First-principles data

TlCl2 (I4_1/a) by r2SCAN+rVV10 => square root of the per-axis mean-square displacement (MSD) of Tl at 0 K 0.048 angstrom, square root of the per-axis mean-square displacement (MSD) of Cl at 0 K 0.074 angstrom
Ca2NiGa2 (C2/m) by r2SCAN => modulus of elasticity in shear 19.4 GPa, E 51.8 GPa, Poisson's ratio σ 0.33, mass density 4.25 g/cc, bulk modulus 50.2 GPa, Ranganathan–Ostoja-Starzewski anisotropy index 2.5
orthorhombic InBr(010) on tetragonal BaS3(001) by r2SCAN+rVV10 with HSE06 band edges => valence-band offset (InBr minus BaS3) 1.95 eV, conduction-band offset (InBr minus BaS3) 0.80 eV
Na2Rh2ZrO6 (C2/m) by r2SCAN => shortest Rh–O distance 2.06 angstrom, shortest Zr–O distance 2.10 angstrom, shortest Na–O distance 2.33 angstrom
KYbFeO3 (Cmcm) by r2SCAN+U => m_h* (∥ c) 4.5 mₑ, hole effective mass along a 12 mₑ, hole effective mass along b 23 mₑ
AlGaN2(0001)/RhPb interface by r2SCAN => energy per unit interface area 1.46 J/m2
SrAgScSe2S (Cmcm) by r2SCAN => hole effective mass along a 0.31 mₑ, hole effective mass along b 1.1 mₑ, m_h* (∥ c) 1.3 mₑ
Au2AgZn (Fm-3m), at 16 GPa by WC => frequency of the lowest Γ-point optical mode (negative values denote imaginary frequencies) 124.3 1/cm
C10H8ClN3O4 (P2_1) by r2SCAN+rVV10 => calculated bandgap 2.60 eV
half-Heusler ZrRhBi by r2SCAN (remark: signs depend on the cell's orientation) => r41^ion -1.35 pm/V
NiPt2Ge3 (C2/m) by r2SCAN => ρλ along the worst axis 17.7 ×10⁻¹⁶ Ω m²
ZrFeZn4 (F-43m) by r2SCAN => reflectivity for light of wavelength 450 nm 52 %, reflectivity for light of wavelength 550 nm 54 %, reflectivity for light of wavelength 633 nm 56 %, reflectivity for light of wavelength 650 nm 57 %